Pd2CuBe (Fm-3m); DFT (PBEsol); unit cell volume 193.4 Å³; number of atoms in the cell 16
H2ZnSO5 (P-1); DFT (PBEsol); unit cell volume 174.8 Å³; number of atoms in the cell 18
RaMn2O4 (Cmmm, orthorhombic); r2SCAN meta-GGA; unit cell volume (Z = 2) 192.5 Å³
Sc2MoN4 (Fd-3m, cubic); r2SCAN meta-GGA; unit cell volume (56 atoms) 678.7 Å³
NaGaGeO4 (I-4); DFT (PBEsol); unit cell volume 200.8 Å³; number of formula units Z 2
TaS (P63/mmc); SevenNet-0 (machine-learned potential); unit cell volume 61.76 Å³; number of formula units Z 2
Ca3Al3Sn2NbO14 (P321, trigonal); HSE06 hybrid DFT; unit cell volume 294.5 Å³; number of formula units Z 1
IrCuN4 (Cmmm); HSE06 hybrid DFT; unit cell volume 120.7 Å³; number of formula units Z 2